Simulation summary

Task: estimate the SevenNet-l3i5 (machine-learned potential) result for Mo2Ru3Al [Cmmm] (remark: without LO-TO splitting).
Answer: highest-frequency Γ mode without LO–TO splitting 237 cm-1